Computed values

NaSiH3 in R3m by GGA-PBE → unit-cell volume (hexagonal axes) 222.6 Å³, number of formula units Z 3
V2W3O14 in P21/c by r2SCAN+U → unit-cell volume (76 atoms) 1063 Å³, volume per atom 13.99 Å³
NbPt3 in Pm-3m by r2SCAN-L → unit-cell volume (Z = 1) 63.97 Å³, volume per atom 15.99 Å³
LaRu2Zn3 in P6/mmm by r²SCAN → unit-cell volume (Z = 1) 102.7 Å³
KSnAs in P63mc by r2SCAN+rVV10 → unit-cell volume (6 atoms) 186.1 Å³, volume per atom 31.01 Å³
NpRhSn in P-62m by GGA-PBE → unit-cell volume (9 atoms) 192.6 Å³, volume per atom 21.40 Å³
Mg3ZnSe4 in P4/mmm by SevenNet-l3i5 (machine-learned potential) → unit-cell volume 164.5 Å³, number of formula units Z 1
Pt2CuB in Cmcm by r²SCAN → unit-cell volume 199.4 Å³, number of formula units Z 4
CdI2-type PdTe2 by optB88-vdW → unit-cell volume (Z = 1) 77.70 Å³
Zn3S2Se in P63mc by r2SCAN+D3(BJ)-ATM → unit-cell volume 244.6 Å³, number of formula units Z 2
TlFeBr3 in Pnma by GGA-PBEsol → unit-cell volume 522.1 Å³, number of atoms in the cell 20
ThRhP in P-6m2 by r²SCAN → unit-cell volume (3 atoms) 59.13 Å³